compound; symmetry; method; remark; result
CaFeF6; P-1; r2SCAN+U; -; total magnetic moment per formula unit 4.0 μB
BaSeO3; P21/m; hybrid DFT (HSE06); -; net magnetic moment per formula unit 0.00 μB
PbMn6GeC2; P4/mmm, No. 123; DFT-LDA; another spin order may be lower; magnetic moment per formula unit 7.28 μB
Sn7CsSe14; P-3, No. 147; r2SCAN+rVV10; -; magnetic moment 0.00 μB/formula unit
NiCl2; Fm-3m; DFT-LDA; another spin order may be lower; net moment per formula unit 2.00 μB
Mg2TeBr2; R-3m, No. 166; vdW-DF-cx; -; total magnetic moment 0.00 μB per formula unit
Cs10Nb2Pb5Sn4S8; Cm; r2SCAN+rVV10; -; magnetic moment per formula unit 0.00 μB
Sn4Nd2La3; P21/c, No. 14; r2SCAN+rVV10; "4f moments left out; the magnetic order is undecided"; total spin moment 0.65 μB per formula unit
Pt5Fe; P-62m, No. 189; HSE03; -; net magnetic moment 5.67 μB/formula unit
TiHfN2; P-6m2, No. 187; DFT-LDA; -; total spin moment 0.00 μB per formula unit
ZnNi2Co; P4/mmm, No. 123; r2SCAN+rVV10; "doubtful: it relaxed to a cell whose proportions differ from the given one's by over 8%; other calculations of this phase find no net moment"; net magnetic moment 2.85 μB per formula unit
Ga2OF4; P21/c, No. 14; DFT (r2SCAN); -; total spin moment 0.00 μB/formula unit
SnEu3I2; P-3m1, No. 164; r2SCAN+rVV10; -; net moment 0.00 μB/formula unit
FeMn2LiO4; I-42m, No. 121; DFT (r2SCAN); -; magnetic moment per formula unit 5.00 μB
Mo2Cu3AgTe8; C2, No. 5; DFT (r2SCAN); -; magnetic moment 0.00 μB per formula unit
Pt2GdSi2; P4/nmm, No. 129; DFT (PBE); -; net magnetic moment 0.00 μB/formula unit
Tl3Zn3Nd2; Pmmm, No. 47; DFT (PBE); another spin order may be lower; total spin moment 7.52 μB per formula unit
Pb7Hg2Mg10Sr2; I4mm, No. 107; DFT (r2SCAN); -; magnetic moment 0.00 μB per formula unit
Zn2Mn2HgSTe4; P1, No. 1; hybrid DFT (HSE06); another spin order may be lower; magnetic moment 10.0 μB per formula unit
PdTeO4; P2/m, No. 10; r2SCAN+rVV10; -; net magnetic moment 0.00 μB per formula unit
cubic SrCsCl3; -; r2SCAN+rVV10; -; net moment 0.00 μB per formula unit
Ba2IrZnO6; Fm-3m; hybrid DFT (HSE06); other calculations of this phase find no net moment; magnetic moment 3.0 μB/formula unit
Cr3Li2TeO8; R-3m, No. 166; mBJ; another spin order may be lower; net magnetic moment 8.00 μB/formula unit
Tb3SbSe3; I4132; r2SCAN+rVV10; 4f moments left out; net magnetic moment 0.00 μB per formula unit